Computed values

Pb3Si5Ge8 (space group R3m) was studied in DFT (PBEsol), where its volume of the conventional unit cell (hexagonal axes) equals 1189 Å³ and its number of atoms in the cell equals 48.

Within r2SCAN meta-GGA, GaSc3N3As (space group P3m1) is found to have a conventional cell volume of 129.1 Å³ and a number of atoms in the cell of 8.

Within DFT-LDA, antifluorite sodium oxide is found to have a unit cell volume of 159.4 Å³ and a number of formula units Z of 4.

InGa3Se2S2 (space group P3m1) was studied in PBE+D3(BJ), where its cell volume V equals 194.2 Å³ and its number of formula units Z equals 1.

Mg2Zn4Se4TeS (space group Cm) was studied in DFT (PBEsol), where its volume of the conventional unit cell (Z = 2) equals 575.5 Å³.

Within r2SCAN meta-GGA, Hf6PoTe2 (space group P6_3/mcm) is found to have a volume of the conventional unit cell (Z = 2) of 430.7 Å³.

Within r2SCAN+U+rVV10, Mn3(SeO3)4 (space group P21/c) is found to have a conventional cell volume of 505.0 Å³ and a number of atoms in the cell of 38.

Within HSE06 hybrid DFT, AuTaF6 (space group P4_2/mcm) is found to have a unit cell volume of 256.8 Å³ and a number of formula units Z of 2.

C16H32O4 (space group P-1) was studied in r2SCAN+rVV10, where its volume of the conventional unit cell (52 atoms) equals 403.5 Å³ and its volume per atom equals 7.760 Å³.

Within SevenNet-0 (machine-learned potential), TiNi2B (space group Fm-3m) is found to have a cell volume of 159.5 Å³ and a number of formula units Z of 4.

Within DFT (PBEsol), HfZrCSe (space group R3m) is found to have a volume of the unit cell (hexagonal axes) of 191.0 Å³ and a number of atoms in the cell of 12.

B2Ga2Al3P7 (space group R3m) was studied in DFT (PBEsol), where its cell volume (hexagonal axes, Z = 3) equals 747.2 Å³.